[r2SCAN+rVV10 with HSE06 band edges] HgGa4As4Se (#160), Mg on the Ga site, Wyckoff position 3a at (0, 0, 0.19), chemical potentials most favourable to the defect: charge-state 0 formation energy (E_F at the VB maximum) = 1.92 eV, charge-state -1 formation energy (E_F at the VB maximum) = 1.94 eV
[r2SCAN+rVV10] K2LiTiAs2 (#72): As 4p orbital occupancy per atom = 4.5, centre of gravity of the occupied As 4p states with respect to the top of the valence band = -2.11 eV
[GFN1-xTB (tight binding)] Ag7P (#225): aggregate compressional wave velocity V_P = 4.149 km/s, transverse acoustic velocity v_T in polycrystalline form = 1.614 km/s, Debye temperature derived from elastic moduli = 207.2 K
[r2SCAN] CdHg4S2Se3 (R3m): atomic volume = 28.0 Å^3/atom